First-principles data

DFT-HSE06 run on quartz (SiO2) (No. 154), N_O-Al_Si pair finished: (+/0) thermodynamic transition level above the valence band edge = 1.51 eV, (+/0) thermodynamic transition level below the conduction band edge = 6.27 eV, (0/-) thermodynamic transition level above the valence band edge = 3.10 eV, (0/-) thermodynamic transition level below the conduction band edge = 4.68 eV, (-/2-) thermodynamic transition level above the valence band edge = 5.61 eV, (-/2-) thermodynamic transition level below the conduction band edge = 2.18 eV